Calculated properties

crystal	functional	remark	result
Pmmn TaNi3(100) on F-43m AlSb(111)B, fit 3	r2SCAN+rVV10 with HSE06 band edges	this method failed a lab check: a barrier's change between two metals on one substrate	electron barrier 1.08 eV; hole barrier 0.477 eV
BaO (001)–NiAl (110) interface	r2SCAN+rVV10 with HSE06 band edges	-	electron barrier 0.38 eV
P4/mmm FePt(100) on C2/m Sc2Si2O7(110)	r2SCAN+rVV10 with HSE06 band edges	this method failed a lab check: a barrier's change between two metals on one substrate	electron barrier 1.23 eV; hole barrier 5.16 eV
P-3m1 PtSe2(0001) on C2/c Y2SiO5(20-1)	r2SCAN+rVV10 with HSE06 band edges	this method failed a lab check: a barrier's change between two metals on one substrate	electron barrier 4.08 eV; hole barrier 2.48 eV
Cs2PtC2 (11-20) with a fcc Co (100) overlayer	r2SCAN+rVV10 with HSE06 band edges	this method failed a lab check: a barrier's change between two metals on one substrate	electron barrier 0.67 eV; hole barrier 0.85 eV
IrF3 (0001) with a Cu (111) overlayer	r2SCAN+rVV10 with HSE06 band edges	this method failed a lab check: a barrier's change between two metals on one substrate	electron barrier 2.34 eV; hole barrier 0.891 eV
Au (100)/WSi2N4 monolayer contact	r2SCAN+rVV10 with HSE06 band edges	this method failed a lab check: a barrier's change between two contacts, against spectra	electron barrier 1.50 eV; hole barrier 1.20 eV
Ag(001) on WO3(010) (monoclinic tungsten trioxide structure)	r2SCAN+rVV10 with HSE06 band edges	-	electron barrier 0.11 eV